CuFeNb3 in Fmmm, #69 by PET-MAD-S 1.6 (machine-learned potential) → conventional cell volume 637.6 Å³, number of atoms in the cell 40
MgMoS4 in P2/c, #13 by TM → conventional cell volume 240.0 Å³, number of formula units Z 2
Ca2In in Pnma, #62 by PET-MAD-S 1.6 (machine-learned potential) → conventional cell volume 384.1 Å³, number of formula units Z 4
InTi3 in I4/mmm, #139 by MACE-MPA-0 (machine-learned potential) → conventional cell volume 144.8 Å³, number of formula units Z 2